When AgCu₆VMo₅O₂₄ in P1 is calculated with r2SCAN+U, the convex hull distance ΔE_hull is 12 meV per atom and the ρ is 4.50 g/cm³. We ran r2SCAN+rVV10 on CsLiSnCl6 in P312 and found that its convex hull distance ΔE_hull is 58 meV per atom, its cohesive energy is 3.23 eV per atom, its ρ is 2.78 g/cm³ and its formation energy E_f calculated with spin–orbit coupling (SOC) is -1.705 eV per atom. When CsRb₄K₃F₈ in R-3m is calculated with r²SCAN, the convex hull distance ΔE_hull is 19 meV per atom, the cohesive energy is 3.70 eV per atom and the ρ is 3.56 g/cm³. We ran r2SCAN+rVV10 on C₁₁H₉Cl₂N₃O₄ in P-1 and found that its convex hull distance ΔE_hull is 314 meV per atom, its cohesive energy is 4.92 eV per atom and its ρ is 1.72 g/cm³. When Ca₂(BO₃)Cl in P2₁/c is calculated with r²SCAN, the convex hull distance ΔE_hull is 0.0 meV per atom, the cohesive energy is 5.97 eV per atom and the ρ is 2.78 g/cm³. When Rb₃PrPm₂O₆ in C2/m is calculated with r²SCAN (remark: 4f levels left out), the convex hull distance ΔE_hull is 1 meV per atom and the ρ is 5.77 g/cm³. When Ag₂PoI₄ in I4/m is calculated with r2SCAN+rVV10, the convex hull distance ΔE_hull is 15 meV per atom, the cohesive energy is 2.31 eV per atom, the ρ is 6.21 g/cm³ and the formation energy E_f calculated with spin–orbit coupling (SOC) is -0.235 eV per atom. We ran r²SCAN on RbAgRuF6 in P312 and found that its convex hull distance ΔE_hull is 33 meV per atom, its cohesive energy is 3.79 eV per atom and its ρ is 3.94 g/cm³. We ran r2SCAN+rVV10 on KTbGeS₄ in P2₁ (remark: 4f levels left out) and found that its convex hull distance ΔE_hull is 0.0 meV per atom and its ρ is 3.80 g/cm³. When Rb3Tl3SrBr8 in R-3m is calculated with r2SCAN+rVV10, the convex hull distance ΔE_hull is 40 meV per atom, the cohesive energy is 3.19 eV per atom, the ρ is 4.39 g/cm³ and the formation energy E_f calculated with spin–orbit coupling (SOC) is -1.592 eV per atom. We ran r²SCAN on Na₃CrH₆ in R-3 and found that its convex hull distance ΔE_hull is 0.0 meV per atom, its cohesive energy is 2.33 eV per atom and its ρ is 1.88 g/cm³. We ran r2SCAN+rVV10 on K₃Bi₃PuS₈ in R-3m and found that its convex hull distance ΔE_hull is 19 meV per atom, its cohesive energy is 3.69 eV per atom, its ρ is 4.87 g/cm³ and its formation energy E_f calculated with spin–orbit coupling (SOC) is -1.046 eV per atom.